Calculations on the Pt-Pd-Ga compound Pt2PdGa (space group P4/mmm, no. 123) with r²SCAN yield a total DOS at the Fermi energy calculated with SOC of 0.71 per eV per atom.

Calculations on HfZr2NiAg2Al3 (space group Amm2) with r²SCAN yield a total DOS at the Fermi energy calculated with SOC of 0.43 per eV per atom.

With r²SCAN, we obtain for the Mg-Pt-Ag compound Mg6PtAg5 (space group Cmmm, no. 65) a total DOS at the Fermi energy calculated with SOC of 0.30 per eV per atom.

Calculations on BaIn2Sb (barium indium antimonide) (space group P4mm, no. 99) with r²SCAN+rVV10 yield a total DOS at the Fermi energy calculated with SOC of 0.22 per eV per atom.

Calculations on the Hf-Ni-Zn-Al compound Hf2Ni4ZnAl (space group P-3m1, no. 164) with r²SCAN yield a total DOS at the Fermi energy calculated with SOC of 0.65 per eV per atom and a cohesive energy including spin-orbit coupling of 4.96 eV atom⁻¹.

Calculations on the Mg-Pd-Au-In compound Mg5PdAu2In2 (space group P4/mbm, no. 127) with r²SCAN yield a total DOS at the Fermi energy calculated with SOC of 0.30 per eV per atom.

Calculations on the Ag-Au-Zn compound Ag2AuZn2 (space group C2/m, no. 12) with r²SCAN yield a total DOS at the Fermi energy calculated with SOC of 0.24 per eV per atom.

Calculations on the Mn-Sn compound MnSn (space group P6/mmm, no. 191) with r²SCAN yield a total DOS at the Fermi energy calculated with SOC of 0.41 per eV per atom.

With r²SCAN, we obtain for the Fe-Ni-Ir-Zn compound FeNiIrZn (space group I-4m2, no. 119) a total DOS at the Fermi energy calculated with SOC of 0.38 per eV per atom and a cohesive energy including spin-orbit coupling of 4.47 eV atom⁻¹.

Calculations on Bi2GePd3 (space group Cmc21, no. 36) with r²SCAN yield a total DOS at the Fermi energy calculated with SOC of 0.38 per eV per atom.

With r²SCAN, we obtain for the Ti-Ru-Pt compound Ti4Ru3Pt (space group Pmmm, no. 47) a total DOS at the Fermi energy calculated with SOC of 0.81 per eV per atom and a cohesive energy including spin-orbit coupling of 6.07 eV atom⁻¹.

Calculations on Bi3In3S8 (bismuth indium sulfide) (space group R-3m, no. 166) with r²SCAN+rVV10 yield a total DOS at the Fermi energy calculated with SOC of 0.32 per eV per atom.

With r²SCAN, we obtain for La2IrS5 (lanthanum iridium sulfide) (space group Pbam, no. 55) a total DOS at the Fermi energy calculated with SOC of 0.60 per eV per atom and a cohesive energy including spin-orbit coupling of 5.26 eV atom⁻¹.

Calculations on Y3Mn2Sn7 (space group Cmmm) with r²SCAN yield a total DOS at the Fermi energy calculated with SOC of 0.55 per eV per atom.

With r²SCAN, we obtain for Hf2TiCu4Si4 (hafnium titanium copper silicide) (space group Immm, no. 71) a total DOS at the Fermi energy calculated with SOC of 0.44 per eV per atom and a cohesive energy including spin-orbit coupling of 5.12 eV atom⁻¹.

With r²SCAN, we obtain for Ba5PtAu2O (barium platinum gold oxide) (space group Cmc21, no. 36) a total DOS at the Fermi energy calculated with SOC of 0.44 per eV per atom.

Calculations on TaMoB4 (tantalum molybdenum boride) (space group Immm, no. 71) with r²SCAN yield a total DOS at the Fermi energy calculated with SOC of 0.33 per eV per atom.

Calculations on the Rh-Zn-Sn compound Rh5Zn2Sn (space group I4/mmm, no. 139) with r²SCAN yield a total DOS at the Fermi energy calculated with SOC of 0.51 per eV per atom.

With r²SCAN+rVV10, we obtain for Bi3OTe3 (space group P63/m, no. 176) a total DOS at the Fermi energy calculated with SOC of 0.25 per eV per atom.

With r²SCAN, we obtain for HfNb2P (hafnium niobium phosphide) (space group Cmcm, no. 63) a total DOS at the Fermi energy calculated with SOC of 0.40 per eV per atom and a cohesive energy including spin-orbit coupling of 6.38 eV atom⁻¹.

Calculations on As3Sb (space group R3m, no. 160) with r²SCAN+rVV10 yield a total DOS at the Fermi energy calculated with SOC of 0.09 per eV per atom.

With r²SCAN, we obtain for the Pt-Zr-Ga compound Pt2ZrGa (space group Cmcm, no. 63) a total DOS at the Fermi energy calculated with SOC of 0.27 per eV per atom.

Calculations on the Mn-Pt-Cu compound MnPt2Cu (space group I4/mmm, no. 139) with r²SCAN yield a total DOS at the Fermi energy calculated with SOC of 0.40 per eV per atom and a cohesive energy including spin-orbit coupling of 4.82 eV atom⁻¹.

Calculations on CoPt4 (space group I4/mmm) with r²SCAN yield a total DOS at the Fermi energy calculated with SOC of 0.95 per eV per atom and a cohesive energy including spin-orbit coupling of 5.12 eV atom⁻¹.

With r²SCAN, we obtain for Hf3FeN (hafnium iron nitride) (space group Cmcm, no. 63) a total DOS at the Fermi energy calculated with SOC of 0.56 per eV per atom and a cohesive energy including spin-orbit coupling of 6.37 eV atom⁻¹.

With r²SCAN, we obtain for GeIr4Si3Y2 (space group P-4m2, no. 115) a total DOS at the Fermi energy calculated with SOC of 0.45 per eV per atom.

With r²SCAN, we obtain for Hf4SbAs2P (space group P-6m2) a total DOS at the Fermi energy calculated with SOC of 0.23 per eV per atom.

Calculations on Br2I2LaSr (space group C2/c, no. 15) with r²SCAN+rVV10 yield a total DOS at the Fermi energy calculated with SOC of 0.09 per eV per atom.